Computed values

a (101)-oriented Sn2AlHf5 surface (space group I4/mcm) (outermost layer Hf, subsurface Sn) was studied in r²SCAN, where its Hf surface-atom displacement along the outward normal, referenced to the slab center equals -0.27 Å.

Within r²SCAN, CaRh2In9 (space group P6/mmm) is found to have a resistivity–mean free path product along the worst axis of 27.6 ×10⁻¹⁶ Ω m².

Within r2SCAN+rVV10, fcc Pt(110)/orthorhombic Sc2Te3(001) (remark: this method failed a lab check: work of separation) is found to have a work of separation W_sep of 2.12 J m⁻².

Within r²SCAN, PtW3Ti2 (space group P4/mmm) is found to have an average volume per atom of 15.7 Å3/atom.